crystal & symmetry & theory & AFQMC atomic volume [Å^3/atom] & volume correction ΔV/V from AFQMC [%] & auxiliary-field QMC bulk modulus B [GPa] \\
\hline
tetragonal Ba$_{4}$BiAsO & #107 & AFQMC on the volume (with the RPA's size correction) & 35.08 & 0.0 & 38 \\